When Zr2Cu3Be14 in R3m is calculated with r2SCAN meta-GGA, the conventional cell volume (hexagonal axes) is 569.4 Å³ and the number of atoms in the cell is 57. When TaVN2 in Pmm2 is calculated with DFT (PBE), the conventional cell volume is 39.42 Å³ and the number of atoms in the cell is 4. We ran SevenNet-0 (machine-learned potential) on IrLiRb$_2$O$_6$ in Fm$\bar{3}$m, No. 225 and found that its conventional cell volume (40 atoms) is 579.6 Å³. When HfGe2TiO8 in C2/m is calculated with DFT (PBEsol), the conventional cell volume is 249.9 Å³ and the number of atoms in the cell is 24. We ran r2SCAN meta-GGA on Ta$_4$TiN$_5$ in P$\bar{6}$2m, No. 189 and found that its conventional cell volume is 336.6 Å³ and its number of formula units Z is 3. When Zn$_4$CdMgS$_6$ in P3m1, No. 156 is calculated with r²SCAN+D3(BJ), the conventional cell volume (Z = 1) is 248.1 Å³ and the volume per atom is 20.68 Å³. When SnAl$_2$Br$_6$ in R3, No. 146 is calculated with PET-OMAD-S+D3(BJ) (machine-learned potential), the conventional cell volume (hexagonal axes, 27 atoms) is 805.9 Å³ and the volume per atom is 29.85 Å³. We ran HSE06 hybrid DFT on magnesium pyrosulfate (MgS$_2$O$_7$) in Cm, No. 8 and found that its conventional cell volume is 331.2 Å³, its number of formula units Z is 2 and its volume per atom is 16.56 Å³. When SnCu$_3$Pt$_4$ in I4/mmm, No. 139 is calculated with r²SCAN+rVV10, the conventional cell volume is 227.8 Å³, the number of formula units Z is 2 and the volume per atom is 14.24 Å³. We ran PET-OMat (a learned potential that was trained on PBE), at its own relaxed structure and not DFT's on B19 PtMo and found that its conventional cell volume is 61.44 Å³ and its number of atoms in the cell is 4. When V$_2$MnO$_5$ in P1, No. 1 is calculated with r²SCAN+U, the conventional cell volume (Z = 2) is 167.2 Å³. When PbGaFe in F$\bar{4}$3m, No. 216 is calculated with rSCAN (remark: not the ground state), the conventional cell volume is 244.5 Å³, the number of atoms in the cell is 12 and the volume per atom is 20.37 Å³. We ran r2SCAN meta-GGA on Zn$_2$Ca$_2$Si$_3$ in Cmcm, No. 63 and found that its conventional cell volume is 533.7 Å³ and its number of atoms in the cell is 28. We ran r2SCAN meta-GGA on BiAuSr in P$\bar{6}$m2, No. 187 and found that its conventional cell volume (Z = 1) is 91.98 Å³. We ran MACE-MPA-0 (machine-learned potential) on Zr$_3$HfO$_8$ in Cmmm, No. 65 and found that its conventional cell volume is 271.2 Å³, its number of formula units Z is 2 and its volume per atom is 11.30 Å³. We ran PET-OMat-S (machine-learned potential) on SrYAuS3 in Cmcm and found that its conventional cell volume (24 atoms) is 554.4 Å³. We ran r²SCAN+rVV10 on GdSbI$_6$ in C2, No. 5 and found that its conventional cell volume (Z = 2) is 680.0 Å³. When K$_2$Mg$_2$SbBi in P4mm, No. 99 is calculated with optPBE-vdW, the conventional cell volume (6 atoms) is 199.1 Å³. When Ga$_2$AuAgSm in P4/nmm, No. 129 is calculated with HSE06 hybrid DFT, the conventional cell volume (10 atoms) is 217.5 Å³. We ran r2SCAN meta-GGA on GePtO$_4$ in I4$_1$md, No. 109 and found that its conventional cell volume is 242.7 Å³ and its number of formula units Z is 4. We ran PET-OMat-S (machine-learned potential) on Zn$_5$Hg$_3$Te$_8$ in P3m1, No. 156 and found that its conventional cell volume is 515.4 Å³ and its number of atoms in the cell is 16. When WTiLi$_2$O$_6$ in R3, No. 146 is calculated with MACE-MPA-0 (machine-learned potential), the conventional cell volume (hexagonal axes) is 316.3 Å³ and the number of atoms in the cell is 30. We ran r2SCAN meta-GGA on In$_5$RhCa in P4/mmm, No. 123 and found that its conventional cell volume is 162.6 Å³, its number of formula units Z is 1 and its volume per atom is 23.23 Å³. We ran r²SCAN+rVV10 on B2 PdSc and found that its conventional cell volume is 35.34 Å³, its number of formula units Z is 1 and its volume per atom is 17.67 Å³.